[PBEsol+DMFT] Sc6MnAs2(10-10) in No. 189, 12.5 Å thin film: calculated band gap = 0.00 eV
[WC] MgSc2SnN4 in No. 121: calculated band gap = 1.96 eV
[r²SCAN] Pd3Pt2Au2 in P-1: sizes of spin moments (with spin-orbit coupling, Pd) = 0.00 μB, sizes of spin moments (with spin-orbit coupling, Pt) = 0.00 μB, net spin moment (with spin-orbit coupling) = 0.00 μB per formula unit
[r²SCAN] Ba4Mg3In in P4/mmm: resistivity times mean free path along worst axis = 33.4 ×10⁻¹⁶ Ω m²
[BEEF-vdW] LaGa6Zn in No. 123: density of states within about 0.2 eV of the Fermi level = 0.394 states/eV per atom
[r²SCAN] RuCuAl in No. 63 (remark: without LO-TO splitting): highest zone-center phonon frequency = 399 cm⁻¹
[r2SCAN+rVV10] C6H16Cl4N2O4Pd in No. 2: distance to the next valence band = 0.00 eV
[r2SCAN shifted to the HSE06 gap] K2(HCO3)F·H2O in No. 11: refractive index at long wavelengths = 1.45, electronic permittivity = 2.11, refractive index at 589 nm = 1.46, birefringence at long wavelengths = 0.116, birefringence at 589 nm = 0.120, Abbe number = 79
[r²SCAN] Ru3Al2B2 in No. 65: superconducting gap = 1.5 meV, gap spread = 120 %, London penetration depth = 69 nm, coherence length = 31 nm, Sommerfeld coefficient with phonon enhancement = 12 mJ/(K² mol of formula units), states of both spins at Fermi level = 0.36 per eV per atom
[r2SCAN+rVV10] C10H22Br2N2 in C2/c: electron density of states mass = 1.4 m_e, effective density of conduction states at 300 K = 4.2e+19 per cm³, distance to the next conduction band = 0.34 eV, hole mass = 13 m_e, hole density of states mass = 12 m_e, effective density of valence states at 300 K = 1e+21 per cm³
[HSE] chalcopyrite AgInSe2 in I-42d, In on Ag's site (remark: further charges may be stable): transition level above valence band (+2/+1) = 0.89 eV, transition level below conduction band (+2/+1) = 0.04 eV, transition level above valence band (+1/0) = 0.92 eV, transition level below conduction band (+1/0) = 0.01 eV
[r2SCAN+SOC] Ba3Ga2N4 in Pnna, electrons: Seebeck coefficient at 900 K (doping 1e+18 per cm³) = -536 μV/K, Seebeck coefficient at 900 K (doping 1e+19 per cm³) = -339 μV/K, Seebeck coefficient at 900 K (doping 1e+20 per cm³) = -159 μV/K, Seebeck coefficient at 900 K (doping 1e+21 per cm³) = -35 μV/K
[r²SCAN] Cu3VTe2Se2 in No. 35, at a temperature of 600 K: cubic forces at classical thermal displacements percent of harmonic = 29, four phonon percent of heat carrying phonons scattering = 18, tunnelling percent of conductivity = 3
[r²SCAN] UGeSe in No. 139, uniaxial strain ε = +1.5% along [001]: net magnetic moment = 0.70 μB per atom
[r²SCAN] TiRuPtAl in No. 99: formation energy = -0.97 eV per atom
[HSE06+D3] YSbSe3 in No. 11: volume = 26.7 Å³ per atom
[HSE06+SOC] Y4Te2SeS4 in C2/m, holes: highest power factor over relaxation time (300 K) = 10 ×10¹⁰ W/(m K² s), highest power factor over relaxation time (600 K) = 13 ×10¹⁰ W/(m K² s), highest power factor over relaxation time (900 K) = 12 ×10¹⁰ W/(m K² s)
[r2SCAN+rVV10 with HSE06 band edges] Pt2Si (101) [I4/mmm]/ZrO2 (110) [Fm-3m] interface (remark: this method failed a lab check: a barrier's change between two metals on one substrate): electron barrier = 2.21 eV, hole barrier = 2.79 eV
[r²SCAN] Ba3Sr8Ca3 in No. 12: mean Bader charge (Ba) = 0.42 e, mean Bader charge (Sr) = 0.10 e, mean Bader charge (Ca) = -0.68 e
[r²SCAN] VSnGe in P3212: volume = 17.2 Å³ per atom
[r2SCAN with HSE06 band edges] NbPt2 on H-terminated diamond(001) (remark: this method failed its lab check): electron barrier = 4.94 eV, hole barrier = 0.35 eV
[r2SCAN+rVV10] Na2Mg2(C2O4)3·2H2O in No. 14: electron density of states mass = 12 m_e, effective density of conduction states at 300 K = 1e+21 per cm³, distance to the next conduction band = 0.00 eV, hole mass = 7.1 m_e, hole density of states mass = 9.9 m_e, effective density of valence states at 300 K = 7.9e+20 per cm³
[r²SCAN] Ba3ZnSb2O9 in No. 194, at a temperature of 300 K: frequency below which heat is carried (50%) = 71 cm-1, frequency below which heat is carried (90%) = 353 cm-1
[r2SCAN+rVV10] CsGaUS4 in No. 11: net magnetic moment = 0.00 μB per atom